{"compound": "ScCuZr2O6", "space_group": "I-42m", "method": "PBEsol", "unit-cell volume (20 atoms) [Å³]": 245.1, "volume per atom [Å³]": 12.25}
{"compound": "potassium tantalum oxide (KTaO3)", "space_group": "Cmmm", "method": "AM05", "unit cell volume [Å³]": 267.2, "number of formula units Z": 4}
{"compound": "Ba2Sn2Hf3ZrO12", "space_group": "Cm", "method": "PBEsol", "unit cell volume [Å³]": 571.3, "number of formula units Z": 2, "volume per atom [Å³]": 14.28}
{"compound": "intermetallic PdNi3", "space_group": "Fm-3m", "method": "MEAM (force field)", "unit-cell volume (Z = 4) [Å³]": 193.0}